First-principles data

formula	symmetry	case	functional	remark	result
orthorhombic CdMg2SeS2	Cmc2_1	300 K	r2SCAN+rVV10	-	cutoff frequency for 50% of the phonon heat transport in 100 nm grains 61 cm⁻¹; cutoff frequency for 90% of the phonon heat transport in 100 nm grains 188 cm⁻¹
SrCaFe3RuSi4	P4/nmm	double counting: fixed, bands: r2scan, kelvin: 600	r2SCAN+DMFT at 600 K with a fixed double counting	-	magnetic-ion character at the poorer band edge in DMFT, set to 0 if gapless or if a wide band determines the gap 0.00 %
orthorhombic Hg2Ac	Imma	-	r2SCAN with the coupling to phonons	-	γ (r2SCAN) 11.90 mJ/(mol K²)
trigonal SnGe2SeTe2	P3m1	-	LDA	-	C13 27.73 GPa; C33 53.63 GPa; C44 40.30 GPa; Poisson's ratio (Voigt–Reuss–Hill average) 0.214
monoclinic TaZr2	C2/m	-	r²SCAN	-	Zr 4d partial density of states at the Fermi level per eV per Zr atom 0.80; Ta 5d partial density of states at the Fermi level per eV per Ta atom 0.69
orthorhombic AlGaCa2O5	Ima2	-	r²SCAN	signs depend on the cell's orientation	second-order nonlinear coefficient d31 -1.04 pm/V; second-order nonlinear coefficient d32 -0.37 pm/V; second-order nonlinear coefficient d33 0.19 pm/V
rhombohedral caesium lead fluoride	-	-	r²SCAN	-	bulk modulus B0 33 GPa
orthorhombic AlCuTeSe	I2_12_12_1	-	HSE06+SOC	-	intrinsic σ/τ along the a axis at 900 K 0.00011 ×10¹⁸ per Ω m s; undoped electrical conductivity over relaxation time along the b axis at 900 K 0.00011 ×10¹⁸ per Ω m s; undoped electrical conductivity over relaxation time along the c axis at 900 K 0.00011 ×10¹⁸ per Ω m s
orthorhombic strontium dihydroxide	Pnma	Sr vacancy defect, in the growth limit that most favours this defect	r2SCAN with HSE06 band edges	further charges may be stable	formation energy with the Fermi level at midgap 1.75 eV
orthorhombic InCu3	Pmmn	-	r2SCAN+rVV10	-	mean atomic volume 13.6 A^3/atom
Sr3Mg2Cu2As4	P-3m1	-	r²SCAN	-	NN Cu–As separation 2.49 angstrom; NN Mg–As separation 2.63 angstrom; NN Sr–As separation 3.18 angstrom
orthorhombic Mo4W3Ta	Pmmm	-	GGA-PBEsol	-	density of states within about 0.2 eV of the Fermi energy 0.530 states/eV per atom
hexagonal MnRe3C	P6_3mc	double counting: fixed, bands: r2scan, kelvin: 600	r2SCAN+DMFT at 600 K with a fixed double counting	-	magnetic-ion character at the poorer band edge in DMFT, set to 0 if gapless or if a wide band determines the gap 0.00 %
MgCo6AsP3	Amm2	-	r2SCAN+SOC	-	spin magnetization 0.21 T
NiCr2Te4	Fd-3m	-	r2SCAN+SOC	-	nickel orbital moment m_orb for S ∥ a 0.087 Bohr magnetons; chromium orbital moment m_orb for S ∥ a 0.011 Bohr magnetons
tetragonal AlGaIr4Co2	P4/mmm	-	r2SCAN+rVV10	-	magnetization M 0.73 Bohr magnetons per atom
orthorhombic Zn3Cd2S2Se3	Imm2	-	Stillinger-Weber (force field)	-	bulk modulus B0 67 GPa
hexagonal Ru2ZrBa3O9	P6_3/mmc	-	r²SCAN	-	optical reflectivity R at 450 nm 17 %; optical reflectivity R at 550 nm 29 %; optical reflectivity R at 633 nm 26 %; optical reflectivity R at 650 nm 25 %
LiNbF6	R-3	-	r²SCAN	-	one-dimensional rms displacement of Li atoms at 0 K 0.091 angstrom; one-dimensional rms displacement of Nb atoms at 0 K 0.040 angstrom; one-dimensional rms displacement of F atoms at 0 K 0.071 angstrom
monoclinic V3Ca2O8	C2/m	-	r2SCAN+U	-	Vzz(Ca) -2.76 ×10²¹ V/m²; electric field gradient asymmetry η at the calcium nucleus 0.05; Ca quadrupolar coupling constant CQ (absolute value) 2.72 MHz; max. NQR freq. (Ca) 0.584 MHz
triclinic C24H18Cl4N2O8	P-1	-	r2SCAN+SOC	-	SOC-induced valence-band spin splitting 0.00 meV; spin-splitting parameter α of the valence band 0.00 eV Å; CB spin splitting 0.00 meV; conduction-band spin-splitting coefficient α 0.00 eV Å
PuIr2Si2	P4/nmm	-	r²SCAN	not the ground state	density of states within about 0.2 eV of the Fermi energy 0.726 states/eV per atom; near-EF spin polarization 33.30 %; maximum local spin moment 4.832 Bohr magnetons
tetragonal Al4CoIr2	P4/mmm	-	r²SCAN	-	heat of formation -0.82 eV/atom
tetragonal Zr15GeO32(103) slab	I-42m	-	r²SCAN	-	surface formation energy 1.42 J m-2